non-crystalline Al0.6Si0.4O0.94N0.506
functional: HSE06
remark: a learned potential made the glass
calculated bandgap with tail states: 4.270 eV

K3Li3MgI8 (R-3m)
functional: r2SCAN+rVV10
formation energy relative to the convex hull: 30 meV/atom
atomization energy per atom: 2.84 eV/atom
calculated density: 3.69 g/cm3
spin-orbit-corrected formation energy per atom: -1.423 eV/atom

Na2ZnPH (P21/m)
functional: r2SCAN+SOC
valence-band spin splitting: 0.00 meV
spin-splitting parameter α of the valence band: 0.00 eV Å
spin splitting Δ_CB: 0.00 meV
conduction-band spin-splitting coefficient α: 0.00 eV Å

CuV2Te4 (Pm)
functional: r²SCAN
unscreened plasma frequency: 2.18 eV
root-mean-square Fermi velocity: 3.24 ×10⁵ m/s
ρλ: 38.1 ×10⁻¹⁶ Ω m²
minimum unscreened plasma frequency: 1.80 eV
Drude plasma energy (maximum over directions): 2.58 eV
best-axis ρλ: 24.5 ×10⁻¹⁶ Ω m²

RbFeF3 (Cmmm)
functional: HSE06
electronic part of the relative permittivity (ε_el): 2.33
refractive index n: 1.53
linear birefringence: 0.015
sub-bandgap reflectance: 0.044
electronic polarizability: 5.33 Å³ per formula unit

Mn3Fe2O8 (C2/m)
functional: r2SCAN+U
calculated smallest direct gap: 0.53 eV

manganese monosulfide (MnS) (Amm2)
functional: r2SCAN shifted to the HSE06 gap
calculated E_onset − E_g: 0.38 eV
absorption threshold for vertical transitions at α = 10 μm⁻¹: 3.16 eV
direct absorption coefficient at 589 nm: 0.00 per μm
limiting efficiency of a 0.5-micrometre-thick solar cell based on the direct absorption spectrum: 5.4 %

ScHfCo2Al4 (Amm2)
functional: r²SCAN
DOS(E_F) (with SOC): 0.60 per eV per atom
cohesion energy calculated with SO coupling: 4.72 eV/atom

MgYNO (Pca21), on the lattice of MgLaNO
functional: GGA-PBEsol
polycrystalline shear modulus in the Voigt-Reuss-Hill approximation: 30.17 GPa
Hill-averaged Young's modulus: 73.73 GPa
Poisson's ratio (Hill): 0.222
polycrystalline longitudinal elastic wave velocity v_l: 4.684 km s⁻¹
transverse sound velocity v_t of the polycrystalline aggregate: 2.801 km s⁻¹

Cs2MnVBr6 (Fm-3m)
functional: HSE06
calculated smallest direct gap: 3.07 eV

MnSc2ZrS6 (R3)
functional: r²SCAN
absolute value of the nuclear quadrupole coupling constant of zirconium: 1.77 MHz
highest NQR transition frequency for Zr: 0.532 MHz

FeRhIr2 (I4/mmm)
functional: r²SCAN
unscreened free-carrier plasma energy ħω_p: 5.75 eV
minimum unscreened ħω_p over polarizations: 5.16 eV
plasmonic FOM (−Re ε/Im ε) at 633 nm: 0.28
solar energy absorption of an opaque layer: 27 %
daylight transmittance of a 10 nm film: 8 %
spectral extent of optical hyperbolicity: 0.00 eV